DFT results

Compound, Theory, Volume increase per atom of solute in solid solution [Å^3]
Al with Ti in solid solution (600 K), r2SCAN, 0.867